Computed values

BaSrFe$_{4}$O$_{8}$(10-10) surface [P-31m, no. 162], terminated by BaSrO$_{2}$ over Fe$_{2}$O$_{3}$, from the bulk band edges by HSE06 => surface electron affinity 0.84 eV
Ga$_{2}$Al$_{3}$N$_{5}$(110) surface [I4/mmm, no. 139], 8.2 Å slab by LDA => surface electron affinity 3.21 eV
Cu$_{2}$C$_{3}$N$_{3}$H$_{5}$I$_{2}$(-111) surface [P-1, no. 2], terminated by HI over H, from the bulk band edges by HSE06 => surface electron affinity 2.35 eV
MgAlON(010) surface [Pca2$_{1}$, no. 29], terminated by MgO over AlN, from the bulk band edges by r2SCAN => surface electron affinity 0.70 eV
Tl$_{2}$GeF$_{6}$(110) surface [Fm-3m, no. 225], 6.0 Å slab by PBEsol => surface electron affinity 2.98 eV
C$_{8}$H$_{6}$Br$_{2}$CdN$_{4}$(011) surface [Cmcm, no. 63], terminated by 2 H over 4 H, from the bulk band edges by r²SCAN+rVV10 => surface electron affinity 4.50 eV
CoTa2O6 [P42/mnm], (110) surface, ending in 2 O over O, from the bulk band edges by r²SCAN+U => surface electron affinity 4.44 eV
SnMgSSe, free-standing 2D crystal by r2SCAN (remark: doubtful) => electron affinity 4.03 eV
LaMoN3 [R3c], (11-20) surface, ending in half a plane of N over half a plane of N and N, from the bulk band edges by r2SCAN => surface electron affinity 3.91 eV
Pd(SeO$_{3}$)$_{2}$(001) surface [P2$_{1}$/c, no. 14], terminated by O over Se, from the bulk band edges by HSE06 => surface electron affinity 5.16 eV
CaLaPS(10-17) surface [R3m, no. 160], terminated by a half layer of S over Ca, from the bulk band edges by HSE06 => surface electron affinity 3.39 eV
wurtzite BeTe [P63mc], (21-30) surface, ending in BeTe over BeTe, from the bulk band edges by HSE06 => surface electron affinity 2.60 eV